Computed values

crystal  system  theory  (0/+1) charge transition level above the VBM [eV]  (0/+1) charge transition level below the CBM [eV]
chalcopyrite ZnSiSb₂  Al incorporated on the Zn sublattice (Al_Zn)  r2SCAN+rVV10 with HSE06 band edges  1.16  0.01